When R-3m NaErS2(10-14) on I-42m Ag2ZnSnS4(001) is calculated with r²SCAN+rVV10 with HSE06 band edges (remark: 4f levels left out), the valence band offset (film relative to the substrate) is -0.406 eV and the conduction band offset (film relative to the substrate) is 1.41 eV.
When tetragonal La2CoO4 in I4/mmm is calculated with r²SCAN+U, the shear modulus is 71.7 GPa, the modulus of elasticity is 186 GPa, the Poisson's ratio is 0.30, the crystal density is 6.94 g/cm³, the modulus of hydrostatic compression is 153 GPa and the A^U is 0.24.
We ran HSE06 on SrBiVO5 in P-1 and found that its formation energy from the elements is -2.42 eV per atom.
When Pd4Se in P-421c is calculated with r2SCAN, the unscreened Drude plasma energy is 2.62 eV, the minimum unscreened plasma energy over polarizations is 2.31 eV, the −ε′/ε″ (633 nm) is 0.09, the αs (opaque sample) is 44 %, the visible light transmission (VLT) through a 10 nm film is 30 % and the hyperbolic window width is 0.00 eV.
When K8I3BrCl4 in R-3m is calculated with r²SCAN+rVV10, the effective mass of holes in the a–b plane is 2.2 m0.
When Pb6SeSTe4 in C2/m is calculated with optB88-vdW (remark: doubtful: it includes the strain energy of another functional's geometry), the ΔE_mix vs. P-3m1 Pb3SeTe2 and P-3m1 Pb3STe2 is 0.893 meV/atom.
We ran LAK on InZrAg in P63/mmc (at the lattice parameters of MgZrAg) and found that its near-Fermi-level density of states (DOS, window half-width ≈ 0.2 eV) is 0.698 states/eV per atom.
We ran r²SCAN+U on SrNiSi2O6 in C2/c (at 300 K) and found that its phonon frequency at 50% of cumulative κ_lat (grain size 100 nm) is 101 cm-1 and its phonon frequency at 90% of cumulative κ_lat (grain size 100 nm) is 366 cm-1.
When CuCoFeF6 in P42nm is calculated with r²SCAN+U, the average Bader volume per Cu atom is 9.3 Å3, the average Bader volume per Co atom is 9.2 Å3, the average Bader volume per Fe atom is 9.3 Å3 and the average Bader volume per F atom is 12.8 Å3.
We ran r2SCAN on Y5Sc3S8 in R-3m and found that its elastic stiffness constant C11 is 164 GPa, its elastic stiffness constant C12 is 55.6 GPa, its elastic stiffness constant C13 is 82.3 GPa, its elastic stiffness constant C33 is 140 GPa, its elastic stiffness constant C44 is 80.2 GPa and its elastic stiffness constant C14 is -35.9 GPa.
We ran r2SCAN on Mn2Ni3Ga in P-3m1 and found that its unscreened Drude plasma energy is 5.94 eV, its minimum unscreened plasma energy over polarizations is 5.11 eV, its lowest plasmon energy is 15.17 eV, its −ε′/ε″ (633 nm) is 0.03, its αs (opaque sample) is 41 % and its visible light transmission (VLT) through a 10 nm film is 34 %.
When lithium superoxide in Immm is calculated with r2SCAN, the reflectance trough wavelength is 630 nm and the dip reflectance is 26 %.
When a (203) slab of BiScO4 in P-1 is calculated with r²SCAN+rVV10, the surface semilocal EA is 5.43 eV and the E_vac − E_VBM (semilocal DFT) is 6.85 eV.
When BeZnSeTe in P2221 is calculated with HSE06, the atomic volume is 22.7 Å3/atom.
When a (11-20) slab of BaNi2Si in R-3m (12.0-Å-thick slab) is calculated with HISS, the electron work function is 2.62 eV.
We ran r2SCAN on Ca2Cu2Zn in Immm and found that its unscreened Drude plasma energy is 5.03 eV, its minimum unscreened plasma energy over polarizations is 3.68 eV, its lowest plasmon energy is 11.00 eV, its −ε′/ε″ (633 nm) is 1.5, its αs (opaque sample) is 28 % and its visible light transmission (VLT) through a 10 nm film is 45 %.